1. Mg2Mn3Si5N10 (P1, triclinic): r2SCAN (remark: the magnetic order is undecided) magnetic moment 5.0 μB/formula unit
2. NiTa2O6 (P-421m): r2SCAN (remark: another spin order may be lower) magnetic moment 2.00 μB per formula unit
3. L12 Fe3Ge: r2SCAN net moment per formula unit 7.49 μB
4. La2PtSi3 (P6/mmm): r2SCAN total magnetic moment 0.00 μB per formula unit